Computed values

According to r2SCAN meta-GGA, orthorhombic Ti$_2$NiZn in Pmma, no. 51 has a magnetization M of 0.00 Bohr magnetons per atom.
According to r2SCAN meta-GGA, tetragonal Ca$_2$MgZn$_4$Ge$_3$ in P$\bar{4}$m2, no. 115 has an EFG tensor eigenvalue V$_{zz}$ for Ca of -1.31 ×10²¹ V/m², an EFG asymmetry parameter η at the Ca site of 0.87, a magnitude of the Ca quadrupole coupling constant of 1.30 MHz, a highest zero-field quadrupole resonance frequency of the Ca nuclei of 0.255 MHz, an EFG tensor eigenvalue V$_{zz}$ for Mg of -1.66 ×10²¹ V/m² and an EFG asymmetry parameter η at the Mg site of 0.00.
At the DFT (PBEsol) level, tetragonal Sc$_2$ZnGeN$_4$ in I$\bar{4}$, no. 82 shows a minimum optical phonon frequency ω$_{min}$ at the Γ point (imaginary modes negative) of 172.0 cm^-1.
According to HSE06+SOC, holes in triclinic NaSn(C$_2$O$_4$)F·H$_2$O in P$\bar{1}$, no. 2 has a peak relaxation-time-normalized power factor at 300 K of 7.3 ×10¹⁰ W/(m K² s), a peak relaxation-time-normalized power factor at 600 K of 13 ×10¹⁰ W/(m K² s) and a peak relaxation-time-normalized power factor at 900 K of 15 ×10¹⁰ W/(m K² s).
At the r2SCAN+U+rVV10 level, monoclinic MnIBr in P2$_1$/c, no. 14 shows an in-plane electron effective mass of 0.95 mₑ, an electron density-of-states effective mass of 5.0 mₑ, a conduction band effective density of states N$_c$ at 300 K of 2.8e+20 cm^-3, an energy separation to the next conduction band of the same spin of 0.00 eV, a m$_h$* of 2.2 mₑ and an in-plane hole mass of 1.5 mₑ.
According to r2SCAN+U+rVV10, RbKMnCl4 in P21/m has an energy above the convex hull of 47 meV per atom and a density ρ of 2.54 g cm⁻³.
At the r2SCAN meta-GGA level, hexagonal RaReH$_9$ in P6$_3$/mmc, no. 194 shows a mean Bader basin volume V$_{Bader}$ of Ra of 30.1 Å^3, a mean Bader basin volume V$_{Bader}$ of Re of 13.6 Å^3 and a mean Bader basin volume V$_{Bader}$ of H of 8.6 Å^3.
According to HSE06 hybrid DFT, Na2MgTiSe4 in I-4 (at 1 GPa) has a V/N of 27.9 A^3/atom.
According to DFT (PBEsol), cubic Ga$_4$BiAs$_3$ in P$\bar{4}$3m, no. 215 has a V/N of 24.8 A^3/atom.
According to r2SCAN meta-GGA, monoclinic V$_2$Te$_2$O$_9$ in P2$_1$/c, no. 14 has an energy separation ΔE to the next valence band of 0.00 eV.
At the HSE06+SOC level, monoclinic Zn$_2$Ge$_2$AsP$_3$ in C2, no. 5 shows an intrinsic Seebeck coefficient along the direction of highest electrical conductivity at 900 K of -104 μV K⁻¹, a S (undoped, second-best conducting axis, 900 K) of -35 μV K⁻¹ and a 900 K undoped thermopower along the axis of third-highest σ of -52 μV K⁻¹.
According to r2SCAN+rVV10 and r2SCAN, alpha-tin(II) selenide has a mean energy of the longitudinal polar phonons of 22 meV.